According to DFT (PBEsol), hexagonal Lu2Mg2O5 [P6_3/mmc, hexagonal] has a min. optical phonon freq. at Γ (imag. as negative) of 32.98 cm-1, a mean electronic dielectric constant ε∞ of 3.729, a photon energy at which the absorption coefficient reaches 10 μm⁻¹ of 4.445 eV, an optical reflectivity at a wavelength of 589 nm of 11.88 %, a real part of the complex refractive index at 589 nm of 2.052 and an extinction coefficient at 589 nm of 0.000.

At the r2SCAN+U level, BiNiIn2O6 [R3] shows a ρλ figure of merit along the worst transport axis of 136 ×10⁻¹⁶ Ω m² and a spin polarization P of the electric current of 64 %.

According to r2SCAN+rVV10 with HSE06 band edges, a S antisite on the Bi site (S_Bi) in rhombohedral Bi2TeS2 [R3m, rhombohedral] (3a site (0, 0, 0), most favorable growth conditions for the defect) has a formation energy (charge +1, Fermi level at VBM) of 0.78 eV, a formation energy (charge 0, Fermi level at VBM) of 1.48 eV and a formation energy (charge -1, Fermi level at VBM) of 2.19 eV.

At the r2SCAN meta-GGA level, monoclinic Al7Au4Ca3 [C2/m, monoclinic] shows a 44 component of the elastic stiffness tensor in Voigt notation of 57.0 GPa, a 55 component of the elastic stiffness tensor in Voigt notation of 31.5 GPa, a 66 component of the elastic stiffness tensor in Voigt notation of 41.9 GPa, a 15 component of the elastic stiffness tensor in Voigt notation of 1.6 GPa, a 25 component of the elastic stiffness tensor in Voigt notation of -10.4 GPa and a 35 component of the elastic stiffness tensor in Voigt notation of 5.7 GPa.

According to r2SCAN with HSE06 band edges, a NbRh/c-BN(001) Schottky junction (remark: this method failed its lab check) has an Ec − EF at the interface of 3.18 eV and an EF − Ev at the interface of 2.60 eV.

At the r2SCAN meta-GGA level, tetragonal Zn3AgZr4 [P4/mmm, tetragonal] shows an optical dielectric constant (real part, 633 nm) of 1.6 and an imaginary part of the dielectric function at 633 nm of 23.

According to r2SCAN meta-GGA, rhombohedral GaZnON [R3m, rhombohedral] (temperature: 300, grain: 20) has a κL along the highest-κ direction at room temperature (r2SCAN, BTE) of 60.78 W/m·K, a κL (avg., isotopically pure, 300 K, r2SCAN-BTE) of 63.86 W/m·K, a relative weight of four-phonon processes in the scattering of heat-conducting phonons at room temperature (r2SCAN Boltzmann transport) of 6.4 %, a Λ at κ_cum/κL = 0.5 (r2SCAN phonon BTE, 300 K) of 196.2 nm, a κL along a at room temperature (BTE, r2SCAN) of 60.78 W/m·K and a lattice thermal cond. κ_latt ∥ b (T = 300 K, r2SCAN, Boltzmann eq.) of 60.78 W/m·K.

At the DFT (PBEsol) level, InGa [P4/mmm] shows a G of 7 GPa and a modulus of elasticity of 20 GPa.

At the r2SCAN meta-GGA level, hexagonal NbTiGeC [P-6m2, hexagonal] shows a volume-specific absorption cross-section σ_abs/V of a small sphere in H₂O (400–700 nm) of 14 μm²/μm³ and a volume-specific absorption cross-section σ_abs/V of a small sphere in H₂O (700–1350 nm) of 6.1 μm²/μm³.

At the MACE-MPA-0 (machine-learned potential) level, 4H-elemental silver [P6_3/mmc, hexagonal] shows a min. optical phonon freq. at Γ (imag. as negative) of 45.79 cm-1.

At the r2SCAN+rVV10 level, cubic La3GeC [Pm-3m, cubic] shows a G of 43 GPa and a modulus of elasticity of 106 GPa.

At the r2SCAN meta-GGA level, monoclinic Bi2Mn3Se2 [C2/m, monoclinic] shows a Mn spin moment magnitude (with SOC) of 3.83 μB, a Bi spin moment magnitude (with SOC) of 0.23 μB and a spin contribution to the total magnetic moment with SOC of 11.26 μB per formula unit.

At the MACE-MPA-0 (machine-learned potential) level, orthorhombic NiW4MoTa6 [Imm2, orthorhombic] shows an incompressibility of 271 GPa.

At the HSE06 hybrid DFT level, SrZnOS [P63mc] shows a theoretical energy band gap of 3.9 eV.

At the r2SCAN meta-GGA level, Ca2Pt7Si12 [P-3] shows an intraband plasma frequency of 3.34 eV, a root mean square (RMS) electron velocity on the Fermi surface of 5.04 ×10⁵ m/s, a product of resistivity and mean free path of 24.8 ×10⁻¹⁶ Ω m², a minimum unscreened plasma frequency of 2.48 eV, a plasma frequency along the direction where it is highest of 4.60 eV and a ρλ along the most favorable axis of 13.9 ×10⁻¹⁶ Ω m².

According to r2SCAN meta-GGA, orthorhombic Al16Pt9La2 [Immm, orthorhombic] has an interband part of Im ε(ω) at a photon energy of 3 eV of 12 and an interband part of Im ε(ω) at a photon energy of 5 eV of 8.1.

At the r2SCAN meta-GGA level, the Hg(4f) photoemission peak of tetragonal AlHg2AgSe4 [I-42m, tetragonal] (reference: mercury, in space group 166) shows a core-electron binding energy (CEBE) measured from the VB top of 99.51 eV, a core-level shift of -0.39 eV, an initial-state contribution to the binding energy shift of -0.98 eV and a core-level shift due to final-state effects of 0.58 eV.

According to MACE-MPA-0+D3(BJ) (machine-learned potential), ilmenite-type ZnSiO3 [R-3] (+3.6% uniaxial strain along [0001]) has an elastic strain energy of 9.084 meV per atom and a uniaxial stress (+ tensile, − compressive) of 8.679 GPa.

According to r2SCAN+rVV10 with HSE06 band edges, a Tl(0001) contact to 1L WSSe (Se side down) (remark: this method failed a lab check: a barrier's change between two contacts, against spectra) has an Ec − EF at the interface of 0.536 eV and an EF − Ev at the interface of 1.39 eV.

According to r2SCAN with HSE06 band edges, As incorporated on the Cr sublattice (As_Cr) in tetragonal SrCrO4 (strontium chromate) [I4_1/a, tetragonal] (growth conditions most conducive to defect formation) has a formation energy ΔEf with the Fermi level at the center of the bandgap of 1.16 eV.

According to r2SCAN meta-GGA, tetragonal In5RhLu [P4/mmm, tetragonal] has a V/N of 22 Å^3/atom.

According to DFT (PBEsol), monoclinic Li3NaB2F10 [C2/m, monoclinic] (under biaxial strain of -0.5% in the (001) plane) has a min. optical phonon freq. at Γ (imag. as negative) of -80.87 cm-1.

At the r2SCAN+rVV10 level, tetragonal Bi2Sr5O2 [P4/mmm, tetragonal] shows an oxygen electric field gradient (Vzz) of -1.60 ×10²¹ V/m², a (Vxx − Vyy)/Vzz at the O site of 0.00, an unsigned quadrupole coupling constant (QCC) of O of 0.990 MHz and a highest O NQR frequency of 0.297 MHz.

According to HSE06 hybrid DFT, a Cu vacancy (V_Cu) in monoclinic CdCu2GeTe3S [Cm, monoclinic] has a (0/−) level relative to the valence band maximum of 0.03 eV and a (0/−) level's depth below the conduction band minimum of 0.73 eV.

According to HSE06 hybrid DFT, a Sn antisite on the Cd site (Sn_Cd) in tetragonal SnCdAg2S4 [I-42m, tetragonal] (remark: further charges may be stable) has a (2+/0) level relative to the valence band maximum of 0.68 eV and a (2+/0) level's depth below the conduction band minimum of 0.63 eV.

According to r2SCAN+D4, rhombohedral Bi3Pt2Br2 [R-3m, rhombohedral] has a crystal density of 10.25 g/cm³, a decomposition energy (negative if stable) of 123 meV per atom and a Fermi-level density of states of 0.35 per eV per atom.

According to r2SCAN meta-GGA, orthorhombic In4IrCa [Pmma, orthorhombic] has an iridium 5d occupation number per atom of 8.2, an occupied Ir 5d band center relative to the Fermi level of -2.63 eV, an indium 5s occupation number per atom of 1.1, an occupied In 5s band center relative to the Fermi level of -5.75 eV, an indium 5p occupation number per atom of 2.2 and an occupied In 5p band center relative to the Fermi level of -3.18 eV.

At the r2SCAN meta-GGA level, tetragonal Cu2EuSi2 [I4/mmm, tetragonal] shows a maximum spin moment within an atomic sphere of 6.66 μB.

According to r2SCAN meta-GGA, B on Si's site next to Pt on Si's site in diamond cubic Si [Fd-3m] has a (+/0) level relative to the valence band maximum of 0.16 eV and a (0/−) level relative to the valence band maximum of 0.57 eV.

According to r2SCAN+U, NiCr3(SO4)6 [R3] has a distance to the convex hull of 17 meV per atom and a crystal density of 3.12 g/cm³.

According to PBEsol + spin-orbit coupling, Ca2MgPt2 [Immm] has a λep of 0.22, a percentage of the electron-phonon coupling constant λ from the three lowest branches of 36 %, a superconducting transition temperature of 0.00 K, a superconducting critical temperature Tc (anisotropic calculation) of 0.00 K, a γ (with electron-phonon mass enhancement) of 6.6 mJ/(K² mol of formula units) and a N_↑(EF) + N_↓(EF) of 0.46 per eV per atom.

At the r2SCAN with HSE06 band edges level, Co incorporated on the Mg sublattice (Co_Mg) in rhombohedral Mg2SeS [R-3m, rhombohedral] shows a (+/0) level relative to the valence band maximum of 0.38 eV, a (+/0) level's depth below the conduction band minimum of 2.51 eV, a (0/−) level relative to the valence band maximum of 1.89 eV and a (0/−) level's depth below the conduction band minimum of 1.01 eV.